{"compound": "V5RuGa2", "space_group": "P-4m2", "method": "r2SCAN", "hyperbolic window width [eV]": 0.00, "mean ε2 over 800–2500 nm (interband only, no Drude term)": 60}
{"compound": "ScCo2Al10", "space_group": "Cmcm", "method": "r2SCAN", "hyperbolic window width [eV]": 0.00, "mean ε2 over 800–2500 nm (interband only, no Drude term)": 51}
{"compound": "Ba2PdZn3Ga4", "space_group": "P-4m2", "method": "r2SCAN", "hyperbolic window width [eV]": 0.00, "mean ε2 over 800–2500 nm (interband only, no Drude term)": 36}
{"compound": "YPt2Al2", "space_group": "I4/mmm", "method": "r2SCAN", "hyperbolic window width [eV]": 0.00, "mean ε2 over 800–2500 nm (interband only, no Drude term)": 36}
{"compound": "Ca2CuN", "space_group": "Cmcm", "method": "r2SCAN", "hyperbolic window width [eV]": 0.72, "mean ε2 over 800–2500 nm (interband only, no Drude term)": 9.0}
{"compound": "AuSb", "space_group": "Cmcm", "method": "r²SCAN+rVV10", "hyperbolic window width [eV]": 0.00, "mean ε2 over 800–2500 nm (interband only, no Drude term)": 37}
{"compound": "Y4GeBiTe2", "space_group": "P2/m", "method": "r²SCAN+rVV10", "hyperbolic window width [eV]": 0.00, "mean ε2 over 800–2500 nm (interband only, no Drude term)": 2.1}
{"compound": "YMgPt4Ga2", "space_group": "R-3m", "method": "r2SCAN", "hyperbolic window width [eV]": 0.00, "mean ε2 over 800–2500 nm (interband only, no Drude term)": 47}
{"compound": "Ni2IrB", "space_group": "Cmcm", "method": "r2SCAN", "hyperbolic window width [eV]": 0.00, "mean ε2 over 800–2500 nm (interband only, no Drude term)": 60}
{"compound": "RhCuZn4", "space_group": "Cmcm", "method": "r2SCAN", "hyperbolic window width [eV]": 0.00, "mean ε2 over 800–2500 nm (interband only, no Drude term)": 40}
{"compound": "Zr10Bi3Sb3", "space_group": "P-62m", "method": "r2SCAN", "hyperbolic window width [eV]": 0.00, "mean ε2 over 800–2500 nm (interband only, no Drude term)": 35}
{"compound": "ZrCuZn", "space_group": "P6_3/mmc", "method": "r2SCAN", "hyperbolic window width [eV]": 0.00, "mean ε2 over 800–2500 nm (interband only, no Drude term)": 36}